HSE06 predicts that AlZnScO4 (Imma) (keeping the ScZnGaO4 lattice) has a computed VBM–CBM gap of 4.99 eV.
LAK predicts that Be3CdS3Se (Amm2) has a computed VBM–CBM gap of 2.43 eV.
r2SCAN gives SnZn2Ti2 (Cmmm) (keeping the Sc2Zn2Sn lattice) a computed VBM–CBM gap of 0.00 eV.
HSE06@PBE gives ZnMgSe2 (P3m1) (under uniaxial strain of +4.5% in the [0001] direction, other dimensions fixed) a computed VBM–CBM gap of 2.37 eV.
WC predicts that ZnPdRuBa2 (Imm2) (keeping the Ca2RuPdZn lattice) has a computed VBM–CBM gap of 0.00 eV.
HSE06 predicts that LiFeGeO4 (Imma) has a computed VBM–CBM gap of 2.93 eV.
HSE06 predicts that AcLa2O4Br (P4/mmm) has a computed VBM–CBM gap of 3.77 eV.
r2SCAN predicts that Mg4NiRh3 (R-3m) has a computed VBM–CBM gap of 0.00 eV.
r2SCAN gives PtLi5O5 (C2/m) a computed VBM–CBM gap of 0.00 eV.
HSE06 gives LiCu5Br12 (C2/m) a computed VBM–CBM gap of 0.57 eV.
HSEsol predicts that the La5Ca(110) surface (P4/mmm) (7.7 Å slab) has a computed VBM–CBM gap of 0.00 eV.
DD-RSH-CAM with spin-orbit coupling predicts that AlZnAsSe (Pmm2) has a computed VBM–CBM gap of 2.16 eV.
HSE06 gives Mn2PuCeAs2O2 (P4mm) a computed VBM–CBM gap of 1.40 eV.
HSE06 predicts that NbCsSe3 (Cmc2_1) has a computed VBM–CBM gap of 0.51 eV.
r2SCAN+D3(BJ) predicts that W3MoSO7 (Pm) has a computed VBM–CBM gap of 0.77 eV.
HSE06 gives NbB4 (C2/m) a computed VBM–CBM gap of 0.00 eV.
PBEsol gives Ga4Ti2Tb (I4/mmm) (remark: 4f levels left out) a computed VBM–CBM gap of 0.00 eV.
HSE06 gives Mn6BaO12 (C2/m) a computed VBM–CBM gap of 2.02 eV.
LDA gives Pt3Fe (P4/mmm) (remark: not the ground state) a computed VBM–CBM gap of 0.00 eV.
HSE06 gives Cu4Hg4As3P (I4mm) a computed VBM–CBM gap of 0.00 eV.
In experiments on CoGa2O4 (Fd-3m), the optical gap is 3.55 eV (single crystal, melt-grown bulk, ellipsometry). G0W0 from r2SCAN predicts that inverse spinel cobalt gallate (Imma) (using the r2SCAN+U-optimized structure) has a computed VBM–CBM gap of 2.20 eV.
r2SCAN0 predicts that Ag2O3 (Fdd2) (-2% biaxial strain in the (100) plane) has a computed VBM–CBM gap of 2.86 eV.
HSE06 predicts that a randomly mixed alloy of ZrSe1.939O0.061 (P-3m1) (remark: The cell didn't keep the structure that is given, since its atoms moved up to 0.9 Å from their sites, so its values are those of a distorted form) has a computed VBM–CBM gap of 1.06 eV.
r2SCAN gives PbPt5Si (P4/mmm) a computed VBM–CBM gap of 0.00 eV.
PBEsol gives Si2S3O (C2) a computed VBM–CBM gap of 3.20 eV.
PBEsol+DMFT gives MoTa4C4 (I4/m) a computed VBM–CBM gap of 0.00 eV.
HSE06 predicts that FeAgCl3 (C2/m) has a computed VBM–CBM gap of 3.48 eV.
Experiment gives unstrained SrSnO3 (Pnma) a band gap of 4.0 eV (approximate value). r2SCAN+D3(BJ) predicts that tetragonal SrSnO3 (I4/mcm) (-3.6% uniaxial strain along [110]) has a computed VBM–CBM gap of 2.83 eV.
r2SCAN gives Sc2SeS (R-3m) a computed VBM–CBM gap of 0.00 eV.
DD-r2SCANH with spin-orbit coupling predicts that AgZn2GaSe4 (I-42m) has a computed VBM–CBM gap of 2.02 eV.
HSE06 gives a random alloy of GdV0.25Ga0.75O3 (Pnma) a computed VBM–CBM gap of 2.96 eV.
r2SCAN-L predicts that In2Sc3N5 (C2/m) has a computed VBM–CBM gap of 1.63 eV.